Within r2SCAN shifted to the HSE06 gap, NpAc3P2N8 [No. 164] is found to have a refractive index at long wavelengths of 2.59, an electronic permittivity of 6.72, a refractive index at 589 nm of 2.84, a birefringence at long wavelengths of 0.003, a birefringence at 589 nm of 0.124 and an onset of direct absorption at 1 per μm of 2.38 eV.

Within r2SCAN shifted to the HSE06 gap, PbBeSi2O6 [C2/c] is found to have a refractive index at long wavelengths of 1.78, an electronic permittivity of 3.15, a refractive index at 589 nm of 1.80, a birefringence at long wavelengths of 0.080, a birefringence at 589 nm of 0.084 and a Abbe number of 40.

K2BePo2 [Ibam] was studied in r2SCAN shifted to the HSE06 gap + SOC, where its refractive index at long wavelengths equals 2.39, its electronic permittivity equals 5.73, its refractive index at 589 nm equals 2.72, its birefringence at long wavelengths equals 0.159, its birefringence at 589 nm equals 0.207 and its onset of direct absorption at 1 per μm equals 1.89 eV.

SrCaAuBi intermetallic [No. 216] was studied in r2SCAN+rVV10 shifted to the HSE06 gap, where its refractive index at long wavelengths equals 5.55, its electronic permittivity equals 30.8, its refractive index at 589 nm equals 3.56, its onset of direct absorption at 1 per μm equals 0.60 eV, its theoretical onset above band gap equals 0.17 eV and its onset of direct absorption at 10 per μm equals 0.81 eV.